{"compound": "MoNiO3", "space_group": "R-3, #148", "method": "LDA (VWN)", "remark": "another spin order may be lower", "total magnetic moment per formula unit [μB]": 0.97}